DFT results

- Rb2Pt3Se4 (space group Fmmm): r2SCAN cell volume V (Z = 4) 1004 Å³
- ZrNi2As2 (space group I4/mmm): MACE-MPA-0 (machine-learned potential) (remark: doubtful: it relaxed to a cell whose proportions differ from the given one's by over 8%) cell volume V 153.1 Å³, number of atoms in the cell 10, volume per atom 15.31 Å³
- lanthanum copper oxysulfide (LaCuOS) (space group P4/nmm): r2SCAN cell volume V 135.2 Å³, number of formula units Z 2
- rhombohedral KO3Nb (space group R3m): PBEsol cell volume V (hexagonal axes, 15 atoms) 192.5 Å³
- ZnCd4SeSTe3 (space group Cm): PBEsol cell volume V (20 atoms) 589.9 Å³
- Pb2MgF6 (space group Fmmm): SevenNet-0 (machine-learned potential) cell volume V 512.0 Å³, number of formula units Z 4
- Ir2ZnAl (space group P4/mmm): r2SCAN cell volume V (Z = 1) 53.74 Å³
- titanium mononitride (TiN) (space group P-62m): PBEsol cell volume V 61.52 Å³, number of atoms in the cell 6